Within DD-RSH-CAM, fluorine replacing selenium (FSe) in tetradymite-type Bi2Te2Se (remark: further charges may be stable) is found to have a transition level above valence band (+1/0) of 0.58 eV and a transition level below conduction band (+1/0) of 0.00 eV.

Ti6OS2 (C2/m) was studied in DFT (r2SCAN), where its mean Bader basin volume (Ti) equals 12.4 Å³, its mean Bader basin volume (O) equals 10.2 Å³ and its mean Bader basin volume (S) equals 18.7 Å³.

Al2NiPtIr2 (P4mm) was studied in hybrid DFT (HSE06), where its density of states within about 0.2 eV of the Fermi level equals 0.365 states/eV per atom, its shear modulus (Hill average) equals 112.8 GPa, its Young's modulus (Hill average) equals 293.2 GPa, its elastic constant C11 equals 378.2 GPa, its elastic constant C12 equals 158.4 GPa and its elastic constant C13 equals 197.8 GPa.

Ba5Al5Ge (P-6m2) was studied in DFT (r2SCAN), where its elastic constant (C11) equals 56.7 GPa, its elastic constant (C12) equals 15.0 GPa, its elastic constant (C13) equals 21.9 GPa, its elastic constant (C33) equals 61.2 GPa and its elastic constant (C44) equals 17.6 GPa.

Ta3PuRb2O12 (R-3m) was studied in DFT (r2SCAN), where its magnetic moment equals 0.00 μB/atom.

Within r2SCAN shifted to the HSE06 gap, Sn2Zn2NaCs3 (Pm) is found to have a calculated onset above band gap of 0.19 eV, an onset of direct absorption at 10 per μm of 1.57 eV, a direct absorption at 589 nm of 43 per μm and an efficiency of an ideal solar cell 0.5 μm thick by direct absorption of 15.9 %.

AgNaBr4 (P2_1/c) was studied in r2SCAN+rVV10, where its energy above hull equals 42 meV/atom, its cohesive energy equals 2.42 eV/atom and its density equals 4.44 g/cm³.

Within DFT (r2SCAN), the (001) surface of Ni4Sn3Sb (Pmm2) (ending in Sn over 2 Ni and, on the other side, ending in Sb over 2 Ni) is found to have a mean surface energy of 1.21 J/m² and a mean tensile surface stress averaged over directions of -0.2 N/m.

LaCaON (P4/mmm) was studied in DFT (r2SCAN), where its energy above hull equals 71 meV/atom, its cohesive energy equals 5.72 eV/atom and its density equals 5.22 g/cm³.

Within DFT (r2SCAN), Al2Au8Ge (C2/m) is found to have a mean Bader basin volume (Au) of 20.3 Å³, a mean Bader basin volume (Al) of 6.2 Å³ and a mean Bader basin volume (Ge) of 15.4 Å³.

Fluorine replacing sulfur (FS) in In2ZnAg2S5 (Cm) (site 2a at 0.71 0 0.47) was studied in r2SCAN with HSE06 band edges, where its transition level above valence band (+1/-1) equals 0.99 eV and its transition level below conduction band (+1/-1) equals 0.26 eV.

Within r2SCAN+rVV10 with HSE06 band edges, arsenic replacing sulfur (AsS) in InS (R3m) (site 3a at 0 0 0.5, in the growth that favours it most) is found to have a formation energy with Fermi level at valence band top (charge 0) of 1.48 eV and a formation energy with Fermi level at valence band top (charge -1) of 1.79 eV.

Sn2Cs3Br3Cl4 (Immm) was studied in r2SCAN+rVV10, where its calculated band gap equals 1.06 eV.

Within r2SCAN+rVV10, AlNaTeS (Cc) is found to have a field gradient Vzz (Na) of 0.74 ×10²¹ V/m², a field gradient's asymmetry (Na) of 0.74, a quadrupole coupling size (Na) of 1.87 MHz, a highest NQR line (Na) of 1.02 MHz, a field gradient Vzz (Al) of 1.63 ×10²¹ V/m² and a field gradient's asymmetry (Al) of 0.16.

Within DFT (r2SCAN), Cu3Pd3Sc2 (Pmmm) is found to have an interband ε2 (0.5 eV) of 51, an interband ε2 (0.75 eV) of 21, an interband ε2 (1 eV) of 26, an interband ε2 (1.25 eV) of 30, an interband ε2 (1.5 eV) of 25 and an interband ε2 (2 eV) of 23.

Within Boltzmann equation in r2SCAN, Sn19Zn4Sr4 (I-43m) (temperature: 300) is found to have a mean width of the phonons, as a share of their frequency, at 300 K by the Boltzmann equation in r2SCAN of 8.70 %.